Calculated properties

When LaNi2Sb2 in C2/m is calculated with DFT (r2SCAN), the unscreened plasma energy of free electrons is 3.99 eV, the least unscreened plasma energy over polarisations is 3.55 eV, the lowest plasmon is 14.87 eV, the sunlight absorbed by an opaque piece is 48 %, the daylight through a 10 nm film is 32 % and the width of hyperbolic range is 0.00 eV. When the Sc-Pd-Sn compound ScPd6Sn2 in #12 is calculated with DFT (r2SCAN), the unscreened plasma energy of free electrons is 4.46 eV, the least unscreened plasma energy over polarisations is 3.71 eV, the plasmonic quality −ε1/ε2 at 633 nm is 0.31, the sunlight absorbed by an opaque piece is 39 %, the daylight through a 10 nm film is 31 % and the width of hyperbolic range is 0.00 eV. We ran DFT (r2SCAN) on Ti2Fe2Rh2InAl in #115 and found that its unscreened plasma energy of free electrons is 2.81 eV, its least unscreened plasma energy over polarisations is 2.69 eV, its lowest plasmon is 15.53 eV, its sunlight absorbed by an opaque piece is 46 %, its daylight through a 10 nm film is 22 % and its width of hyperbolic range is 0.00 eV. We ran DFT (r2SCAN) on MgPd3Sn3 in R-3 and found that its unscreened plasma energy of free electrons is 4.95 eV, its least unscreened plasma energy over polarisations is 4.56 eV, its lowest plasmon is 12.78 eV, its sunlight absorbed by an opaque piece is 43 %, its daylight through a 10 nm film is 19 % and its width of hyperbolic range is 0.00 eV. We ran DFT (r2SCAN) on the Ba-Cu-In compound BaCu2In in #194 and found that its unscreened plasma energy of free electrons is 4.77 eV, its least unscreened plasma energy over polarisations is 2.20 eV, its lowest plasmon is 2.88 eV, its width of clear window above plasmon is 0.00 eV, its plasmonic quality −ε1/ε2 at 633 nm is 0.62 and its sunlight absorbed by an opaque piece is 40 %. We ran DFT (r2SCAN) on Ni2Pd2SnSi in P4mm and found that its unscreened plasma energy of free electrons is 3.35 eV, its least unscreened plasma energy over polarisations is 3.26 eV, its lowest plasmon is 16.74 eV, its plasmonic quality −ε1/ε2 at 633 nm is 0.12, its sunlight absorbed by an opaque piece is 43 % and its daylight through a 10 nm film is 25 %. We ran DFT (r2SCAN) on the lanthanum cobalt silicide La5CoSi2 in #55 and found that its unscreened plasma energy of free electrons is 2.04 eV, its least unscreened plasma energy over polarisations is 1.78 eV, its lowest plasmon is 12.49 eV, its sunlight absorbed by an opaque piece is 45 %, its daylight through a 10 nm film is 23 % and its width of hyperbolic range is 0.00 eV. We ran DFT (r2SCAN) on VNi9In2 in P4/mmm and found that its unscreened plasma energy of free electrons is 2.51 eV, its least unscreened plasma energy over polarisations is 2.15 eV, its lowest plasmon is 12.88 eV, its plasmonic quality −ε1/ε2 at 633 nm is 0.42, its sunlight absorbed by an opaque piece is 32 % and its daylight through a 10 nm film is 17 %. We ran DFT (r2SCAN) on the titanium nickel antimonide TiNiSb in #216 and found that its unscreened plasma energy of free electrons is 2.35 eV, its sunlight absorbed by an opaque piece is 57 %, its daylight through a 10 nm film is 24 % and its mean interband ε2 from 800 to 2500 nm is 9.7. When the Co-Ni compound CoNi3 in #194 is calculated with DFT (r2SCAN), the unscreened plasma energy of free electrons is 6.69 eV, the least unscreened plasma energy over polarisations is 6.55 eV, the plasmonic quality −ε1/ε2 at 633 nm is 0.60, the sunlight absorbed by an opaque piece is 27 %, the daylight through a 10 nm film is 16 % and the width of hyperbolic range is 0.00 eV. We ran DFT (r2SCAN) on the lanthanum titanium iridium silicide La2TiIr4Si3 in #115 and found that its unscreened plasma energy of free electrons is 2.92 eV, its least unscreened plasma energy over polarisations is 1.86 eV, its lowest plasmon is 16.26 eV, its sunlight absorbed by an opaque piece is 51 %, its daylight through a 10 nm film is 26 % and its width of hyperbolic range is 0.00 eV. We ran DFT (r2SCAN) on K2TaTe3O12 in #166 and found that its unscreened plasma energy of free electrons is 1.88 eV, its least unscreened plasma energy over polarisations is 1.79 eV, its lowest plasmon is 0.77 eV, its interband onset is 0.87 eV, its width of clear window above plasmon is 0.10 eV and its sunlight absorbed by an opaque piece is 87 %. We ran DFT (r2SCAN) on Zr6CuO in P-1 and found that its unscreened plasma energy of free electrons is 2.72 eV, its least unscreened plasma energy over polarisations is 2.19 eV, its lowest plasmon is 15.67 eV, its sunlight absorbed by an opaque piece is 42 %, its daylight through a 10 nm film is 21 % and its width of hyperbolic range is 0.00 eV. When the Ca-Pt-Au compound Ca6PtAu in #38 is calculated with DFT (r2SCAN), the unscreened plasma energy of free electrons is 3.10 eV, the least unscreened plasma energy over polarisations is 2.86 eV, the lowest plasmon is 9.41 eV, the plasmonic quality −ε1/ε2 at 633 nm is 1.1, the sunlight absorbed by an opaque piece is 33 % and the daylight through a 10 nm film is 52 %. When the palladium gold antimonide Pd8AuSb2 in #12 is calculated with DFT (r2SCAN), the unscreened plasma energy of free electrons is 4.18 eV, the least unscreened plasma energy over polarisations is 3.93 eV, the plasmonic quality −ε1/ε2 at 633 nm is 0.34, the sunlight absorbed by an opaque piece is 36 %, the daylight through a 10 nm film is 27 % and the width of hyperbolic range is 0.00 eV. We ran DFT (r2SCAN) on the scandium aluminum boride ScAlB4 in #65 and found that its unscreened plasma energy of free electrons is 4.31 eV, its least unscreened plasma energy over polarisations is 3.33 eV, its lowest plasmon is 20.36 eV, its sunlight absorbed by an opaque piece is 47 %, its daylight through a 10 nm film is 36 % and its width of hyperbolic range is 0.00 eV. We ran DFT (r2SCAN) on the calcium iridium germanide Ca3Ir2Ge4 in #12 and found that its unscreened plasma energy of free electrons is 3.01 eV, its least unscreened plasma energy over polarisations is 2.40 eV, its lowest plasmon is 15.27 eV, its sunlight absorbed by an opaque piece is 51 %, its daylight through a 10 nm film is 31 % and its width of hyperbolic range is 0.00 eV. When the Zr-Fe-Co compound Zr3Fe2Co in #123 is calculated with DFT (r2SCAN), the unscreened plasma energy of free electrons is 4.93 eV, the least unscreened plasma energy over polarisations is 4.68 eV, the lowest plasmon is 17.60 eV, the sunlight absorbed by an opaque piece is 45 %, the daylight through a 10 nm film is 21 % and the width of hyperbolic range is 0.00 eV. We ran DFT (r2SCAN) on the Y-Cu-Zn compound Y2CuZn5 in #63 and found that its unscreened plasma energy of free electrons is 3.85 eV, its least unscreened plasma energy over polarisations is 2.75 eV, its lowest plasmon is 12.83 eV, its plasmonic quality −ε1/ε2 at 633 nm is 0.99, its sunlight absorbed by an opaque piece is 31 % and its daylight through a 10 nm film is 37 %. When the Y-Pt-Zn compound YPtZn3 in #63 is calculated with DFT (r2SCAN), the unscreened plasma energy of free electrons is 5.69 eV, the least unscreened plasma energy over polarisations is 5.22 eV, the lowest plasmon is 12.92 eV, the plasmonic quality −ε1/ε2 at 633 nm is 1.3, the sunlight absorbed by an opaque piece is 28 % and the daylight through a 10 nm film is 40 %. When the Sc-Ir-Zn-Al compound Sc4IrZn2Al in #166 is calculated with DFT (r2SCAN), the unscreened plasma energy of free electrons is 3.09 eV, the least unscreened plasma energy over polarisations is 2.94 eV, the lowest plasmon is 13.62 eV, the sunlight absorbed by an opaque piece is 46 %, the daylight through a 10 nm film is 26 % and the width of hyperbolic range is 0.00 eV. We ran DFT (r2SCAN) on NbPd4Au in C2/m and found that its unscreened plasma energy of free electrons is 3.78 eV, its least unscreened plasma energy over polarisations is 3.45 eV, its plasmonic quality −ε1/ε2 at 633 nm is 0.01, its sunlight absorbed by an opaque piece is 37 %, its daylight through a 10 nm film is 16 % and its width of hyperbolic range is 0.00 eV. We ran DFT (r2SCAN) on the Sc-Os-Zn compound Sc6OsZn5 in #65 and found that its unscreened plasma energy of free electrons is 3.50 eV, its least unscreened plasma energy over polarisations is 3.34 eV, its lowest plasmon is 13.58 eV, its sunlight absorbed by an opaque piece is 49 %, its daylight through a 10 nm film is 25 % and its width of hyperbolic range is 0.00 eV. When the Ag-In-Ga compound AgIn2Ga2 in #127 is calculated with DFT (r2SCAN), the unscreened plasma energy of free electrons is 7.57 eV, the least unscreened plasma energy over polarisations is 6.91 eV, the lowest plasmon is 11.61 eV, the plasmonic quality −ε1/ε2 at 633 nm is 1.5, the sunlight absorbed by an opaque piece is 15 % and the daylight through a 10 nm film is 14 %. We ran DFT (r2SCAN) on the Sr-Ir-Pt-In compound Sr2IrPtIn4 in #38 and found that its unscreened plasma energy of free electrons is 3.95 eV, its least unscreened plasma energy over polarisations is 3.01 eV, its lowest plasmon is 11.78 eV, its plasmonic quality −ε1/ε2 at 633 nm is 0.23, its sunlight absorbed by an opaque piece is 43 % and its daylight through a 10 nm film is 33 %. We ran DFT (r2SCAN) on B2 TiTc and found that its unscreened plasma energy of free electrons is 7.74 eV, its lowest plasmon is 11.09 eV, its sunlight absorbed by an opaque piece is 36 %, its daylight through a 10 nm film is 22 % and its mean interband ε2 from 800 to 2500 nm is 26. When the Sc-Hf-Pt compound Sc4HfPt5 in #123 is calculated with DFT (r2SCAN), the unscreened plasma energy of free electrons is 6.48 eV, the least unscreened plasma energy over polarisations is 5.74 eV, the lowest plasmon is 2.62 eV, the width of clear window above plasmon is 0.00 eV, the plasmonic quality −ε1/ε2 at 633 nm is 0.95 and the sunlight absorbed by an opaque piece is 35 %. We ran DFT (r2SCAN) on the lanthanum magnesium zinc germanide LaMgZnGe2 in #119 and found that its unscreened plasma energy of free electrons is 4.75 eV, its least unscreened plasma energy over polarisations is 3.47 eV, its lowest plasmon is 13.86 eV, its sunlight absorbed by an opaque piece is 44 %, its daylight through a 10 nm film is 21 % and its width of hyperbolic range is 0.00 eV. When EuFe4P12 in Im-3 is calculated with DFT (r2SCAN), the unscreened plasma energy of free electrons is 1.37 eV, the lowest plasmon is 20.28 eV, the sunlight absorbed by an opaque piece is 58 %, the daylight through a 10 nm film is 30 % and the mean interband ε2 from 800 to 2500 nm is 8.9. When the hafnium titanium zinc nitride Hf2TiZnN in #123 is calculated with DFT (r2SCAN), the unscreened plasma energy of free electrons is 3.24 eV, the least unscreened plasma energy over polarisations is 3.06 eV, the lowest plasmon is 10.42 eV, the sunlight absorbed by an opaque piece is 49 %, the daylight through a 10 nm film is 23 % and the width of hyperbolic range is 0.00 eV. When the Ba-Pd-Al compound Ba2Pd2Al in #43 is calculated with DFT (r2SCAN), the unscreened plasma energy of free electrons is 2.36 eV, the least unscreened plasma energy over polarisations is 1.97 eV, the lowest plasmon is 7.00 eV, the plasmonic quality −ε1/ε2 at 633 nm is 0.43, the sunlight absorbed by an opaque piece is 45 % and the daylight through a 10 nm film is 41 %. We ran DFT (r2SCAN) on the Y-Mg compound YMg11 in #141 and found that its unscreened plasma energy of free electrons is 3.33 eV, its least unscreened plasma energy over polarisations is 3.24 eV, its lowest plasmon is 10.76 eV, its plasmonic quality −ε1/ε2 at 633 nm is 1.3, its sunlight absorbed by an opaque piece is 21 % and its daylight through a 10 nm film is 19 %.